We ran PBEsol on Ba3SiO (space group No. 221) and found that its volume of the conventional unit cell (5 atoms) is 150.6 Å³.
When In2NAs (space group No. 115) is calculated with PET-OMAD-S (machine-learned potential), the cell volume is 84.89 Å³ and the number of atoms in the cell is 4.
We ran r2SCAN on CuAu2AsSe4 (space group No. 121) and found that its unit-cell volume is 386.5 Å³, its number of atoms in the cell is 16 and its volume per atom is 24.16 Å³.
We ran PBEsol on ScWSiGe (space group No. 26) and found that its unit cell volume is 126.9 Å³ and its number of atoms in the cell is 8.
When SnMoN2 (space group No. 194) is calculated with r²SCAN+rVV10, the cell volume is 101.4 Å³, the number of atoms in the cell is 8 and the volume per atom is 12.67 Å³.
When Pb2Si4CGe5 (space group No. 156) is calculated with PBEsol, the volume of the unit cell (Z = 1) is 248.3 Å³.
When NiAuAgIn2 (space group No. 156) is calculated with r2SCAN, the unit cell volume (5 atoms) is 95.20 Å³ and the volume per atom is 19.04 Å³.
When AlB2-type tantalum diboride is calculated with vdW-DF3-opt2, the unit cell volume (Z = 1) is 27.42 Å³.